DFT results

[GFN1-xTB (tight binding)] cubic BAs: unit cell volume = 104.4 Å³, number of formula units Z = 4
[DFT (PBEsol)] Ti2TcAl (Pmma): conventional cell volume (8 atoms) = 120.6 Å³
[MACE-MPA-0 (machine-learned potential)] In₄Al₃P₄As₃ (No. 160): unit cell volume (hexagonal axes, 42 atoms) = 1054 Å³
[PET-MAD-S 1.6 (machine-learned potential)] TlPbI₃ (No. 221): volume of the conventional unit cell (5 atoms) = 245.5 Å³, volume per atom = 49.10 Å³
[DFT (r2SCAN)] CaPb₃Ge₂O₈ (No. 5): unit-cell volume (28 atoms) = 427.4 Å³
[r²SCAN+SOC] Pd5Pt (P-62m): unit-cell volume (6 atoms) = 90.27 Å³, volume per atom = 15.05 Å³
[PET-OMat-S (machine-learned potential)] Sc3MnNi6Cu6 (R3): cell volume (hexagonal axes) = 637.9 Å³, number of atoms in the cell = 48, volume per atom = 13.29 Å³
[DFT (r2SCAN)] Ti₆Nb₃Zn (No. 11): unit cell volume = 345.2 Å³, number of formula units Z = 2
[DFT (PBEsol)] HfWSi (No. 62): cell volume = 194.5 Å³, number of atoms in the cell = 12, volume per atom = 16.20 Å³
[r²SCAN+D4] Te (No. 139): unit-cell volume (2 atoms) = 70.26 Å³
[r²SCAN+rVV10] Tl₅Se₂Br (No. 140): conventional cell volume (32 atoms) = 960.6 Å³
[DFT (PBEsol)] LuBiO₄ (No. 88): unit cell volume = 301.6 Å³, number of atoms in the cell = 24
[DFT-LDA] ZrGeTe4 (Cmc21): volume of the unit cell (24 atoms) = 681.2 Å³
[DFT (r2SCAN)] Be₂Al₃BO₈ (No. 11): unit cell volume (Z = 2) = 215.6 Å³
[DFT-LDA] ZrMoS₄ (No. 187): unit cell volume = 112.9 Å³, number of atoms in the cell = 6, volume per atom = 18.82 Å³
[HSE06+D3] Na₂PdSe₂ (No. 36): conventional cell volume = 415.4 Å³, number of formula units Z = 4